DFT results

CsNa2MnO4 (I-42m)
functional: r2SCAN+U
⟨μ_spin(Mn)⟩ including induced moments: 2 Bohr magnetons

Pb2GeSSe2 (Imm2)
functional: mBEEF
formation energy from the elements: -0.35 eV per atom

CuNCO (P2_1/m), (001) in-plane biaxial strain of -0.75%
functional: GW (G0W0 from HSE06)
theoretical direct band gap: 5.103 eV

InB3O6 (Ibam)
functional: DFT (r2SCAN)
pressure coefficient of the band gap dE_g/dP: 75.7 meV/GPa
theoretical hydrostatic deformation potential of the gap (dE_g/dlnV): -11.7 eV
theoretical dE_g^dir/d ln V: -12.7 eV
modulus of hydrostatic compression: 155 GPa

KTlCdSnTe4 (I222), (001) surface plane, 12.7 Å slab
functional: hybrid DFT (HSE06)
nearest-neighbor distance averaged over all atoms: 2.987 Å
film thickness (nucleus to nucleus): 11.80 Å
minimum nearest-neighbour distance: 2.749 Å

W6Mo5Mn (P-1)
functional: DFT (r2SCAN)
ρλ figure of merit along the worst transport axis: 18.4 ×10⁻¹⁶ Ω m²

Co6AlGa (P4/nmm), (2,2) superlattice
functional: DFT (PBEsol)
formation energy from the elements: -0.15 eV per atom

NiIrPt2 (R3m)
functional: DFT (r2SCAN)
largest sphere-integrated spin magnetisation: 0.87 Bohr magnetons

alpha-oxygen, ε_biax = -4.5% in the (100) plane, all other strains zero
functional: HSE06+D3(BJ)
remark: doubtful: the cells may differ in a second way, such as a distortion that only some of them made, so their differences needn't come from the stated change
effective mass of electrons: 2.20 m_0

Tl3Sc2CrS6 (C2/m)
functional: DFT (r2SCAN)
antiferromagnetic-to-paramagnetic transition temperature: 11 K
T_MFA: 15 K
Weiss constant θ: 2.9 K
energy span of the magnon dispersion: 4.1 meV

MgGa4S7 (Pmn21)
functional: hybrid DFT (HSE06)
theoretical band-gap energy: 3.45 eV

SnSbAs2 (Cm)
functional: r2SCAN+rVV10
real part of the dielectric constant at a wavelength of 633 nm: -9.5
dielectric loss factor ε″ at 633 nm wavelength: 35

RhCo3 (Pm-3m), Au_Rh defect, on 1 of 8 sublattice sites
functional: DFT (LDA)
D(E) averaged from about 0.4 eV below to about 0.4 eV above E_F: 1.532 states/eV per atom
spin polarization P close to the Fermi level: -23.77 %
largest on-site spin moment: 1.572 Bohr magnetons

Sc2BC2F (Pnma)
functional: DFT (r2SCAN)
shear modulus: 28 GPa
Young modulus: 78 GPa

Fe2TiO5 (Cmc21)
functional: r2SCAN+U
K_0: 59 GPa

ScRuPtZn (Pmmm)
functional: DFT (r2SCAN)
Zn 3d orbital occupancy per atom: 9.9
normalized first moment of the occupied Zn 3d projected density of states about E_F: -6.94 eV

CsWH2F8 (P-1)
functional: r2SCAN+U
valence-band effective DOS at 300 K: 5.8e+20 cm^-3

ScMg6Ag (P4/mmm)
functional: DFT (r2SCAN)
Sc-site V_zz: 0.79 ×10²¹ V/m²
EFG asymmetry parameter η at the Sc site: 0.00
Sc NQCC (absolute value): 4.19 MHz
highest ν_NQR(Sc): 0.897 MHz
Ag-site V_zz: -1.49 ×10²¹ V/m²
EFG asymmetry parameter η at the Ag site: 0.00

Nb5Mo4Al (P4/mmm), (101) surface plane, 9.5 Å slab
functional: DFT (r2SCAN)
work function: 3.74 eV

InSbS (C2/m)
functional: HSE06 with spin–orbit coupling
conductivity-to-relaxation-time ratio (undoped, most conductive direction, 900 K): 0.0017 ×10¹⁸ per Ω m s
undoped σ/τ along the second-best conducting axis at 900 K: 0.0015 ×10¹⁸ per Ω m s
lowest principal conductivity over scattering time at 900 K without doping: 0.0015 ×10¹⁸ per Ω m s

NaAcPb2SeS3 (Immm)
functional: DFT (r2SCAN)
direction-averaged hole mass m_h (harmonic mean): 0.183 m_0
maximum zone-centre phonon frequency ω_max of the modelled cell: 218.1 1/cm
E_mix (ref. NaAcPb2S4 and NaAcPb2Se4, both I4/mmm): 11.87 meV/atom

SrAgBiSe3 (P21/m), (010) surface, 4.2 Å film
functional: DFT (r2SCAN)
surface EA: 3.39 eV

In2AlF5 (I4mm)
functional: r2SCAN+rVV10
E_hull: 152 meV/atom
crystal binding energy relative to isolated atoms: 4.43 eV per atom
ρ: 3.92 g cm⁻³

amorphous tantalum titanium oxide (Ti/(Ta+Ti) = 0.47)
functional: r2SCAN+rVV10
remark: a learned potential made the glass
mass density: 6.086 g cm⁻³
Young modulus: 95.995 GPa
average number of nearest neighbors per cation: 5.580
mean bond length ⟨d⟩: 1.942 Å
formation energy: -3.132 eV per atom